compound; space group; theory; result
Cu3NiO4; P-1; r2SCAN+U; average volume per atom 9.8 Å³/atom
tetragonal Sr2AgAu4Al3; P-4m2; r²SCAN; "silver 4d occupation number per atom 9.9; occupied Ag 4d band center relative to the Fermi level -4.83 eV; gold 5d occupation number per atom 9.7; occupied Au 5d band center relative to the Fermi level -5.18 eV; aluminum 3p occupation number per atom 2.6; occupied Al 3p band center relative to the Fermi level -2.96 eV"
triclinic C14H12Cl6Si2; P-1; r2SCAN+rVV10 shifted to the HSE06 gap; "n(589 nm) at 52° from the b axis 1.64; refractive index at 589 nm in a direction 40° from the a axis 1.85; index of refraction at 589 nm for light polarized 38° from the c-axis 1.91"
Sc2Ir5InB2; P4/mbm; r²SCAN; average volume per atom 14.0 Å³/atom